1. CaTi2O5 (Pbam), Ca-on-Ti antisite (Ca_Ti), Wyckoff position 4h (0.12, 0.64, 0.5): r2SCAN with HSE06 band edges transition level below conduction band (+4/+3) 3.87 eV, transition level above valence band (-1/-2) 1.41 eV, transition level below conduction band (-1/-2) 2.88 eV
2. MgCdSe2 (P3m1), interstitial Cd: r2SCAN+rVV10 with HSE06 band edges (remark: further charges may be stable) transition level below conduction band (+2/+1) 0.72 eV, transition level above valence band (+1/0) 1.86 eV, transition level below conduction band (+1/0) 0.50 eV
3. Na2HfSi2O7 (P-1), Hf-on-Si antisite (Hf_Si), crystallographic site 2i, (x, y, z) = (0.19, 0.56, 0.66): r2SCAN with HSE06 band edges transition level below conduction band (+1/0) 5.25 eV, transition level above valence band (0/-1) 6.26 eV, transition level above valence band (-1/-2) 6.46 eV
4. coesite (SiO2), O-site C (C_O), Wyckoff site 8f, x = 0.23, y = 0.35, z = 0.67: r2SCAN with HSE06 band edges (remark: further charges may be stable) transition level below conduction band (+2/+1) 7.05 eV, transition level above valence band (+1/0) 2.30 eV, transition level below conduction band (+1/0) 5.41 eV, transition level above valence band (0/-2) 5.04 eV, transition level below conduction band (0/-2) 2.66 eV
5. Hg2GeO4 (Fddd), Ge-site vanadium: r2SCAN+rVV10 with HSE06 band edges transition level below conduction band (+1/0) 0.04 eV
6. monoclinic YNbO4, Nb vacancy defect (Vac_Nb): r2SCAN with HSE06 band edges transition level below conduction band (+3/+2) 4.81 eV, transition level above valence band (+2/0) 1.32 eV, transition level below conduction band (+2/0) 3.92 eV, transition level above valence band (0/-1) 2.20 eV, transition level below conduction band (0/-1) 3.04 eV
7. Y4Ti3GeO14 (R-3m), Ti vacancy defect (Vac_Ti): HSE06 transition level below conduction band (+4/+3) 3.57 eV, transition level above valence band (0/-4) 1.86 eV, transition level below conduction band (0/-4) 2.63 eV
8. Pb6B10O21 (P-1), interstitial B: r2SCAN with HSE06 band edges (remark: further charges may be stable) transition level below conduction band (+3/+1) 1.79 eV, transition level below conduction band (+1/0) 1.12 eV
9. Zn3BeO4 (Pmn21), O-site F (F_O), 2a site at (0, 0.12, 0.61): r2SCAN with HSE06 band edges transition level below conduction band (+1/0) 0.06 eV